Calculated properties

Compound, Symmetry, Case, Theory, Remark, Result
HfMoO4, C2/m, neutral Mo vacancy, r²SCAN+U, -, ΔM_tot per vacancy 6 Bohr magnetons
MnPt2Se6, -, "neutral V_Pt in a sheet, 27 atoms per supercell", r²SCAN+rVV10, -, total spin magnetic moment of the cell 9 Bohr magnetons; maximum site-projected spin moment 3.389 Bohr magnetons
orthorhombic CsMnTiOF5, Imma, -, r²SCAN+U, -, mean atomic volume 16 Å³/atom
amorphous Al50Si50 oxide, -, -, r²SCAN+rVV10, a learned potential made the glass, Cahill-Pohl minimum thermal conductivity at room temperature 1.2 W/m·K; high-temperature limit of the Cahill-Pohl minimum thermal conductivity 1.4 W/m·K; longitudinal wave velocity 6.40 km s⁻¹; shear wave speed 3.67 km s⁻¹
tetragonal Y5AlSn2, I4/mcm, -, DFT-r2SCAN, -, heat of formation -0.6 eV per atom
rhombohedral K4Pa3ZrTe8, R-3m, -, r²SCAN+rVV10, -, density of states at the Fermi energy 0.49 per eV per atom
monoclinic Li2OsO5, Cc, -, r²SCAN shifted to the HSE06 gap, -, long-wavelength refractive index 2.23; optical dielectric constant 4.99; refractive index at 589 nm 2.38; Δn(λ → ∞) 0.194; Δn at 589 nm 0.252; Abbe number Vd 9.9
trigonal BaCaCoF6, P-31c, -, r²SCAN+U, -, electron effective mass for density of states calculations 34 mₑ; effective DOS Nc (T = 300 K) 5e+21 cm⁻³; energy of the next same-spin conduction band above the lowest conduction band 0.00 eV; spin splitting between the conduction band edges 0.56 eV; DOS effective mass m*_DOS (holes) 32 mₑ; NV (300 K) 4.6e+21 cm⁻³